DFT results

1. rhombohedral K2BiCuCl6 in R3: r2SCAN+rVV10 unit cell volume (hexagonal axes) 851.1 Å³, number of formula units Z 3
2. KNH2 in P21/m: r2SCAN+rVV10 unit cell volume (Z = 2) 101.5 Å³, volume per atom 12.69 Å³
3. monoclinic In2Ga5As2Sb5 in Cm: PET-OMat-S (machine-learned potential) unit cell volume 835.8 Å³, number of formula units Z 2
4. trigonal CdSiMoO6 in P312: PBEsol unit cell volume (Z = 1) 100.9 Å³
5. tetragonal TiNbMn2 in P4/mmm: rev-vdW-DF2 unit cell volume 54.29 Å³, number of atoms in the cell 4
6. tetragonal Ti3MoGa4 in I4/mmm: PBEsol unit cell volume 238.4 Å³, number of formula units Z 2, volume per atom 14.90 Å³
7. tetragonal TaWRu6 in P4/mmm: HISS+SOC unit cell volume (Z = 1) 111.7 Å³, volume per atom 13.96 Å³
8. RbAlTe2 in I4/mcm: LDA unit cell volume 506.4 Å³, number of atoms in the cell 16, volume per atom 31.65 Å³
9. cubic PdTl2F6 in Fm-3m: r²SCAN unit cell volume 624.0 Å³, number of atoms in the cell 36
10. trigonal PtTi2O6 in P-31m: r²SCAN unit cell volume 92.43 Å³, number of atoms in the cell 9
11. TiPd2 in I4/mmm: EAM (force field) (remark: doubtful: it relaxed to a cell whose proportions differ from the given one's by over 8%) unit cell volume 97.61 Å³, number of atoms in the cell 6, volume per atom 16.27 Å³
12. monoclinic C16H12O2 in P21/c: r2SCAN+D3(BJ) (remark: doubtful: the cell isn't fully relaxed) unit cell volume 1147 Å³, number of formula units Z 4
13. K2N2Cl in C2/m: PBEsol unit cell volume (10 atoms) 230.3 Å³, volume per atom 23.03 Å³
14. LiGaGeSeS3 in P1: r²SCAN unit cell volume 159.7 Å³, number of formula units Z 1
15. tetragonal Sr2Zn7Al in P-4m2: HSE06 unit cell volume 210.1 Å³, number of atoms in the cell 10, volume per atom 21.01 Å³
16. rhombohedral MgAl in R-3m: PBE unit cell volume (hexagonal axes) 118.5 Å³, number of atoms in the cell 6
17. cubic Co in Fm-3m: r²SCAN unit cell volume 43.30 Å³, number of atoms in the cell 4
18. Li2Zn(CO3)2 in R-3: r2SCAN+rVV10 unit cell volume (hexagonal axes, 33 atoms) 294.0 Å³
19. monoclinic Hf3ZrC2N2 in C2/m: PBEsol unit cell volume 191.2 Å³, number of formula units Z 2
20. triclinic Sn6Pb5Si in P1: PW91 unit cell volume (12 atoms) 462.5 Å³
21. monoclinic WSi15C16 in Cm: r²SCAN unit cell volume 676.5 Å³, number of formula units Z 2
22. trigonal CdZnS2 in P3m1: PET-OMat-S (machine-learned potential) unit cell volume 184.8 Å³, number of formula units Z 2, volume per atom 23.10 Å³
23. cubic Mg2Pt6C in Fm-3m: HSE06 unit cell volume (Z = 4) 520.2 Å³
24. hexagonal Cs3GaTe3 in P-62m: r²SCAN unit cell volume 350.1 Å³, number of formula units Z 1
25. YSc2Pd3 in P4/mmm: r²SCAN unit cell volume 114.3 Å³, number of atoms in the cell 6
26. ScSbSe3 in P21/m: r2SCAN+D3(BJ) unit cell volume 262.0 Å³, number of atoms in the cell 10, volume per atom 26.20 Å³
27. cubic Na3AgBr4 in Pm-3m: r2SCAN+rVV10 unit cell volume 199.4 Å³, number of atoms in the cell 8, volume per atom 24.92 Å³
28. orthorhombic Mg2ZnCd2S5 in Imm2: PET-OMAD-S+D3(BJ) (machine-learned potential) unit cell volume 439.9 Å³, number of atoms in the cell 20
29. tetragonal Ag4CuIn in P4/mmm: PBEsol unit cell volume (Z = 1) 100.0 Å³
30. rhombohedral Ga7P3As2Sb2 in R3m: PET-OMat-S (machine-learned potential) unit cell volume (hexagonal axes) 1016 Å³, number of formula units Z 3
31. tetragonal Pb2C in I-4m2: HSE06 unit cell volume 295.4 Å³, number of atoms in the cell 12, volume per atom 24.62 Å³
32. tetragonal W2PtAl5 in P4/mmm: PBE unit cell volume (Z = 1) 122.7 Å³